Computed values

amorphous Hf57Al43 oxynitride with 21% N
functional: r2SCAN+rVV10
remark: a learned potential made the glass; this method failed its lab check; its conductivities tend to be low
Allen-Feldman thermal conductivity (100 K): 0.364 W/(m K)
Allen-Feldman thermal conductivity (150 K): 0.525 W/(m K)
Allen-Feldman thermal conductivity (200 K): 0.656 W/(m K)
Allen-Feldman thermal conductivity (250 K): 0.756 W/(m K)
Allen-Feldman thermal conductivity (400 K): 0.927 W/(m K)
Allen-Feldman thermal conductivity (500 K): 0.982 W/(m K)

Ce5AgSn3(10-10) slab (P6_3/mcm, #193), top layer Sn, then Ce
functional: r²SCAN
surface energy: 0.87 J/m2

AlAs(110)/AuBr(001)
functional: r2SCAN+rVV10
work of separation: 0.171 J/m²
shortest distance across: 3.45 Å
interface dipole: -0.0185 eV

CH8N4O4Te (P-1), +2% biaxial strain in the (100) plane
functional: r2SCAN+D3(BJ)
lattice constant a: 6.702 Å
lattice constant b: 7.141 Å
lattice constant c: 7.950 Å
density: 2.636 g/cm³
mean distance to the nearest neighbour: 1.236 Å
shortest distance from N to its first shell of neighbours: 1.009 Å